Calculated properties

Sn$_{3}$AgSe$_{4}$ [I4/mmm, No. 139] was studied in r2SCAN+rVV10, where its average Bader volume per Ag atom equals 20.2 Å³, its average Bader volume per Sn atom equals 21.8 Å³ and its average Bader volume per Se atom equals 28.0 Å³.

Within r2SCAN meta-GGA, RuRhAcO$_{6}$ [P312, No. 149] is found to have an average Bader volume per Rh atom of 11.1 Å³, an average Bader volume per Ac atom of 22.5 Å³, an average Bader volume per Ru atom of 9.9 Å³ and an average Bader volume per O atom of 13.7 Å³.

Within r2SCAN meta-GGA, Cu$_{3}$Ni$_{9}$Ta$_{4}$ [Pmm2, No. 25] is found to have an average Bader volume per Ta atom of 12.8 Å³, an average Bader volume per Ni atom of 12.1 Å³ and an average Bader volume per Cu atom of 11.7 Å³.

Within r2SCAN meta-GGA, Gd3Cu3Sb4 [I-43d] is found to have an average Bader volume per Gd atom of 18.0 Å³, an average Bader volume per Cu atom of 15.9 Å³ and an average Bader volume per Sb atom of 30.1 Å³.

Within r2SCAN+rVV10, CaBa$_{2}$Sb$_{2}$ [Ibam, No. 72] is found to have an average Bader volume per Ba atom of 33.3 Å³, an average Bader volume per Ca atom of 16.2 Å³ and an average Bader volume per Sb atom of 62.6 Å³.

Within r2SCAN meta-GGA, AuAg$_{2}$PdBa$_{6}$ [P2$_{1}$/c, No. 14] is found to have an average Bader volume per Ba atom of 37.6 Å³, an average Bader volume per Pd atom of 43.0 Å³, an average Bader volume per Ag atom of 53.9 Å³ and an average Bader volume per Au atom of 46.8 Å³.

Ga$_{4}$AuAg$_{3}$Ca$_{2}$ [P-4m2, No. 115] was studied in r2SCAN meta-GGA, where its average Bader volume per Ca atom equals 14.9 Å³, its average Bader volume per Ag atom equals 23.8 Å³, its average Bader volume per Au atom equals 26.0 Å³ and its average Bader volume per Ga atom equals 19.3 Å³.

YAuSb2 [P4/nmm] was studied in r2SCAN meta-GGA, where its average Bader volume per Y atom equals 16.3 Å³, its average Bader volume per Au atom equals 22.4 Å³ and its average Bader volume per Sb atom equals 29.1 Å³.

Within r2SCAN meta-GGA, CaLa5In3 [P-62m] is found to have an average Bader volume per Ca atom of 17.9 Å³, an average Bader volume per La atom of 29.0 Å³ and an average Bader volume per In atom of 44.6 Å³.

Within r2SCAN meta-GGA, Ga$_{4}$Ir$_{3}$NiSr$_{2}$ [P-4m2, No. 115] is found to have an average Bader volume per Sr atom of 17.2 Å³, an average Bader volume per Ni atom of 15.8 Å³, an average Bader volume per Ir atom of 25.8 Å³ and an average Bader volume per Ga atom of 14.8 Å³.

Within r2SCAN meta-GGA, PtNi$_{3}$Zr$_{2}$Si$_{4}$ [P-4m2, No. 115] is found to have an average Bader volume per Zr atom of 13.8 Å³, an average Bader volume per Ni atom of 14.1 Å³, an average Bader volume per Pt atom of 21.9 Å³ and an average Bader volume per Si atom of 12.3 Å³.

Zr$_{3}$Te$_{4}$ [P6$_{3}$/m, No. 176] was studied in r2SCAN+rVV10, where its average Bader volume per Zr atom equals 15.9 Å³ and its average Bader volume per Te atom equals 37.6 Å³.

Within r2SCAN meta-GGA, NiFe$_{2}$Ta [P4/mmm, No. 123] is found to have an average Bader volume per Ta atom of 13.1 Å³, an average Bader volume per Fe atom of 12.0 Å³ and an average Bader volume per Ni atom of 12.6 Å³.

Within r2SCAN meta-GGA, Y$_{3}$CeN$_{4}$ [Cmmm, No. 65] is found to have an average Bader volume per Ce atom of 17.2 Å³, an average Bader volume per Y atom of 13.3 Å³ and an average Bader volume per N atom of 15.9 Å³.

Within r2SCAN meta-GGA, ScYO$_{2}$ [R-3m, No. 166] is found to have an average Bader volume per Y atom of 12.9 Å³, an average Bader volume per Sc atom of 23.1 Å³ and an average Bader volume per O atom of 15.4 Å³.

K2Pb3I8 [C2/m] was studied in r2SCAN+rVV10, where its average Bader volume per K atom equals 23.0 Å³, its average Bader volume per Pb atom equals 26.8 Å³ and its average Bader volume per I atom equals 54.4 Å³.